crystal	theory	remark	result
amorphous Ta64Si30Te6 oxide	r2SCAN+rVV10	a learned potential made the glass; this method failed its lab check; its conductivities tend to be low	Allen–Feldman thermal conductivity κ_AF at T = 600 K 0.721 W/(m·K)
a-Ta₂O₅-TiO₂ (38.9 mol% Ta₂O₅, balance TiO₂)	r2SCAN+rVV10	a learned potential made the glass; this method failed its lab check; its conductivities tend to be low	Allen–Feldman thermal conductivity κ_AF at T = 100 K 0.371 W/(m·K); Allen–Feldman thermal conductivity κ_AF at T = 150 K 0.522 W/(m·K); Allen–Feldman thermal conductivity κ_AF at T = 200 K 0.634 W/(m·K); Allen–Feldman thermal conductivity κ_AF at T = 250 K 0.718 W/(m·K); Allen–Feldman thermal conductivity κ_AF at T = 400 K 0.860 W/(m·K); Allen–Feldman thermal conductivity κ_AF at T = 500 K 0.907 W/(m·K)
a-Ta₂O₅-Bi₂O₃-TiO₂-Nb₂O₅ (26.8 mol% Bi₂O₃, 21.4 mol% TiO₂ and 7.1 mol% Nb₂O₅, balance Ta₂O₅)	r2SCAN+rVV10	a learned potential made the glass; this method failed its lab check; its conductivities tend to be low	Allen–Feldman thermal conductivity κ_AF at T = 600 K 0.743 W/(m·K)
a-Si₀.₉₄Y₀.₀₆O₀.₈₃N₀.₇₆	r2SCAN+rVV10	a learned potential made the glass; this method failed its lab check; its conductivities tend to be low	Allen–Feldman thermal conductivity κ_AF at T = 600 K 1.32 W/(m·K)
a-Si₀.₆₃Ca₀.₃₇O₀.₆₈N₀.₆₃	r2SCAN+rVV10	a learned potential made the glass; this method failed its lab check; its conductivities tend to be low	Allen–Feldman thermal conductivity κ_AF at T = 600 K 1.10 W/(m·K)
a-Se₆₁Sb₃₉	r2SCAN+rVV10	a learned potential made the glass; this method failed its lab check; its conductivities tend to be low	Allen–Feldman thermal conductivity κ_AF at T = 100 K 0.159 W/(m·K); Allen–Feldman thermal conductivity κ_AF at T = 150 K 0.170 W/(m·K); Allen–Feldman thermal conductivity κ_AF at T = 200 K 0.175 W/(m·K); Allen–Feldman thermal conductivity κ_AF at T = 250 K 0.178 W/(m·K); Allen–Feldman thermal conductivity κ_AF at T = 400 K 0.180 W/(m·K); Allen–Feldman thermal conductivity κ_AF at T = 500 K 0.181 W/(m·K)
a-Sb₅₇Te₂₈Se₁₅	r2SCAN+rVV10	a learned potential made the glass; this method failed its lab check; its conductivities tend to be low	Allen–Feldman thermal conductivity κ_AF at T = 100 K 0.153 W/(m·K); Allen–Feldman thermal conductivity κ_AF at T = 150 K 0.159 W/(m·K); Allen–Feldman thermal conductivity κ_AF at T = 200 K 0.162 W/(m·K); Allen–Feldman thermal conductivity κ_AF at T = 250 K 0.163 W/(m·K); Allen–Feldman thermal conductivity κ_AF at T = 400 K 0.164 W/(m·K); Allen–Feldman thermal conductivity κ_AF at T = 500 K 0.165 W/(m·K)
a-AlO₀.₆N₀.₆	r2SCAN+rVV10	a learned potential made the glass; this method failed its lab check; its conductivities tend to be low	Allen–Feldman thermal conductivity κ_AF at T = 600 K 1.98 W/(m·K)
amorphous Ta16Zr15La5Te64 oxide	r2SCAN+rVV10	a learned potential made the glass; this method failed its lab check; its conductivities tend to be low	Allen–Feldman thermal conductivity κ_AF at T = 100 K 0.307 W/(m·K); Allen–Feldman thermal conductivity κ_AF at T = 150 K 0.400 W/(m·K); Allen–Feldman thermal conductivity κ_AF at T = 200 K 0.466 W/(m·K); Allen–Feldman thermal conductivity κ_AF at T = 250 K 0.514 W/(m·K); Allen–Feldman thermal conductivity κ_AF at T = 400 K 0.593 W/(m·K); Allen–Feldman thermal conductivity κ_AF at T = 500 K 0.618 W/(m·K)
a-Se₃₉Sb₃₁Ge₂₃P₇	r2SCAN+rVV10	a learned potential made the glass; this method failed its lab check; its conductivities tend to be low	Allen–Feldman thermal conductivity κ_AF at T = 100 K 0.160 W/(m·K); Allen–Feldman thermal conductivity κ_AF at T = 150 K 0.169 W/(m·K); Allen–Feldman thermal conductivity κ_AF at T = 200 K 0.173 W/(m·K); Allen–Feldman thermal conductivity κ_AF at T = 250 K 0.175 W/(m·K); Allen–Feldman thermal conductivity κ_AF at T = 400 K 0.177 W/(m·K); Allen–Feldman thermal conductivity κ_AF at T = 500 K 0.177 W/(m·K)
a-Ge₄₂Se₃₄As₂₄	r2SCAN+rVV10	a learned potential made the glass; this method failed its lab check; its conductivities tend to be low	Allen–Feldman thermal conductivity κ_AF at T = 100 K 0.185 W/(m·K); Allen–Feldman thermal conductivity κ_AF at T = 150 K 0.200 W/(m·K); Allen–Feldman thermal conductivity κ_AF at T = 200 K 0.206 W/(m·K); Allen–Feldman thermal conductivity κ_AF at T = 250 K 0.209 W/(m·K); Allen–Feldman thermal conductivity κ_AF at T = 400 K 0.212 W/(m·K); Allen–Feldman thermal conductivity κ_AF at T = 500 K 0.213 W/(m·K)
a-Si₅₆C₃₁H₇O₆ (ρ = 2.171 g/cm³)	r2SCAN+rVV10	a learned potential made the glass; this method failed its lab check; its conductivities tend to be low	Allen–Feldman thermal conductivity κ_AF at T = 100 K 0.319 W/(m·K); Allen–Feldman thermal conductivity κ_AF at T = 150 K 0.465 W/(m·K); Allen–Feldman thermal conductivity κ_AF at T = 200 K 0.560 W/(m·K); Allen–Feldman thermal conductivity κ_AF at T = 250 K 0.623 W/(m·K); Allen–Feldman thermal conductivity κ_AF at T = 400 K 0.716 W/(m·K); Allen–Feldman thermal conductivity κ_AF at T = 500 K 0.744 W/(m·K)
a-HfO₂-Sc₂O₃ (29 mol% Sc₂O₃, balance HfO₂)	r2SCAN+rVV10	a learned potential made the glass; this method failed its lab check; its conductivities tend to be low	Allen–Feldman thermal conductivity κ_AF at T = 600 K 1.09 W/(m·K)
a-Sn₀.₃₉Ga₀.₃₇In₀.₂₄O₁.₆₉₅	r2SCAN+rVV10	a learned potential made the glass; this method failed its lab check; its conductivities tend to be low	Allen–Feldman thermal conductivity κ_AF at T = 100 K 0.457 W/(m·K); Allen–Feldman thermal conductivity κ_AF at T = 150 K 0.611 W/(m·K); Allen–Feldman thermal conductivity κ_AF at T = 200 K 0.718 W/(m·K); Allen–Feldman thermal conductivity κ_AF at T = 250 K 0.792 W/(m·K); Allen–Feldman thermal conductivity κ_AF at T = 400 K 0.909 W/(m·K); Allen–Feldman thermal conductivity κ_AF at T = 500 K 0.944 W/(m·K)
a-Si₀.₆₇H₀.₃₃ (ρ = 1.836 g/cm³)	r2SCAN+rVV10	a learned potential made the glass; the alloy has partly unmixed; this method failed its lab check; its conductivities tend to be low	Allen–Feldman thermal conductivity κ_AF at T = 100 K 0.289 W/(m·K); Allen–Feldman thermal conductivity κ_AF at T = 150 K 0.369 W/(m·K); Allen–Feldman thermal conductivity κ_AF at T = 200 K 0.418 W/(m·K); Allen–Feldman thermal conductivity κ_AF at T = 250 K 0.448 W/(m·K); Allen–Feldman thermal conductivity κ_AF at T = 400 K 0.491 W/(m·K); Allen–Feldman thermal conductivity κ_AF at T = 500 K 0.503 W/(m·K)
a-Ge₃₁Te₃₁As₂₅Sb₁₃	r2SCAN+rVV10	a learned potential made the glass; this method failed its lab check; its conductivities tend to be low	Allen–Feldman thermal conductivity κ_AF at T = 100 K 0.149 W/(m·K); Allen–Feldman thermal conductivity κ_AF at T = 150 K 0.157 W/(m·K); Allen–Feldman thermal conductivity κ_AF at T = 200 K 0.160 W/(m·K); Allen–Feldman thermal conductivity κ_AF at T = 250 K 0.162 W/(m·K); Allen–Feldman thermal conductivity κ_AF at T = 400 K 0.163 W/(m·K); Allen–Feldman thermal conductivity κ_AF at T = 500 K 0.164 W/(m·K)
a-S₅₆Ge₄₄	r2SCAN+rVV10	a learned potential made the glass; this method failed its lab check; its conductivities tend to be low	Allen–Feldman thermal conductivity κ_AF at T = 100 K 0.197 W/(m·K); Allen–Feldman thermal conductivity κ_AF at T = 150 K 0.221 W/(m·K); Allen–Feldman thermal conductivity κ_AF at T = 200 K 0.233 W/(m·K); Allen–Feldman thermal conductivity κ_AF at T = 250 K 0.240 W/(m·K); Allen–Feldman thermal conductivity κ_AF at T = 400 K 0.249 W/(m·K); Allen–Feldman thermal conductivity κ_AF at T = 500 K 0.251 W/(m·K)
a-HfO₂-SrO-Al₂O₃-ZrO₂ (30.1 mol% SrO, 6.2 mol% ZrO₂ and 3.6 mol% Al₂O₃, balance HfO₂)	r2SCAN+rVV10	a learned potential made the glass; this method failed its lab check; its conductivities tend to be low	Allen–Feldman thermal conductivity κ_AF at T = 600 K 0.805 W/(m·K)
a-C₀.₉₄H₀.₀₆ (ρ = 3.468 g/cm³)	r2SCAN+rVV10	a learned potential made the glass; the glass is under strong stress; this method failed its lab check; its conductivities tend to be low	Allen–Feldman thermal conductivity κ_AF at T = 600 K 4.36 W/(m·K)
amorphous Al₂O₃-doped SiO₂ (16.3 mol% Al₂O₃)	r2SCAN+rVV10	a learned potential made the glass; this method failed its lab check; its conductivities tend to be low	Allen–Feldman thermal conductivity κ_AF at T = 100 K 0.452 W/(m·K); Allen–Feldman thermal conductivity κ_AF at T = 150 K 0.639 W/(m·K); Allen–Feldman thermal conductivity κ_AF at T = 200 K 0.770 W/(m·K); Allen–Feldman thermal conductivity κ_AF at T = 250 K 0.866 W/(m·K); Allen–Feldman thermal conductivity κ_AF at T = 400 K 1.04 W/(m·K); Allen–Feldman thermal conductivity κ_AF at T = 500 K 1.10 W/(m·K)
a-ZrO₂-TiO₂-HfO₂-MgO (31 mol% TiO₂, 11 mol% HfO₂ and 11 mol% MgO, balance ZrO₂)	r2SCAN+rVV10	a learned potential made the glass; this method failed its lab check; its conductivities tend to be low	Allen–Feldman thermal conductivity κ_AF at T = 100 K 0.482 W/(m·K); Allen–Feldman thermal conductivity κ_AF at T = 150 K 0.708 W/(m·K); Allen–Feldman thermal conductivity κ_AF at T = 200 K 0.872 W/(m·K); Allen–Feldman thermal conductivity κ_AF at T = 250 K 0.989 W/(m·K); Allen–Feldman thermal conductivity κ_AF at T = 400 K 1.17 W/(m·K); Allen–Feldman thermal conductivity κ_AF at T = 500 K 1.23 W/(m·K)
amorphous GeSb4Te7	r2SCAN+rVV10	a learned potential made the glass; this method failed its lab check; its conductivities tend to be low	Allen–Feldman thermal conductivity κ_AF at T = 600 K 0.155 W/(m·K)
amorphous Sb26Ge12S49Se13	r2SCAN+rVV10	a learned potential made the glass; this method failed its lab check; its conductivities tend to be low	Allen–Feldman thermal conductivity κ_AF at T = 100 K 0.143 W/(m·K); Allen–Feldman thermal conductivity κ_AF at T = 150 K 0.156 W/(m·K); Allen–Feldman thermal conductivity κ_AF at T = 200 K 0.163 W/(m·K); Allen–Feldman thermal conductivity κ_AF at T = 250 K 0.167 W/(m·K); Allen–Feldman thermal conductivity κ_AF at T = 400 K 0.171 W/(m·K); Allen–Feldman thermal conductivity κ_AF at T = 500 K 0.172 W/(m·K)
a-ZrO₂-La₂O₃-TiO₂-SiO₂ (14.9 mol% La₂O₃, 13.8 mol% TiO₂ and 10.3 mol% SiO₂, balance ZrO₂)	r2SCAN+rVV10	a learned potential made the glass; this method failed its lab check; its conductivities tend to be low	Allen–Feldman thermal conductivity κ_AF at T = 100 K 0.428 W/(m·K); Allen–Feldman thermal conductivity κ_AF at T = 150 K 0.597 W/(m·K); Allen–Feldman thermal conductivity κ_AF at T = 200 K 0.718 W/(m·K); Allen–Feldman thermal conductivity κ_AF at T = 250 K 0.803 W/(m·K); Allen–Feldman thermal conductivity κ_AF at T = 400 K 0.934 W/(m·K); Allen–Feldman thermal conductivity κ_AF at T = 500 K 0.974 W/(m·K)
amorphous ZrO₂/Al₂O₃-doped Ta₂O₅ (9.5 mol% ZrO₂ and 5.7 mol% Al₂O₃)	r2SCAN+rVV10	a learned potential made the glass; this method failed its lab check; its conductivities tend to be low	Allen–Feldman thermal conductivity κ_AF at T = 100 K 0.357 W/(m·K); Allen–Feldman thermal conductivity κ_AF at T = 150 K 0.483 W/(m·K); Allen–Feldman thermal conductivity κ_AF at T = 200 K 0.574 W/(m·K); Allen–Feldman thermal conductivity κ_AF at T = 250 K 0.643 W/(m·K); Allen–Feldman thermal conductivity κ_AF at T = 400 K 0.761 W/(m·K); Allen–Feldman thermal conductivity κ_AF at T = 500 K 0.801 W/(m·K)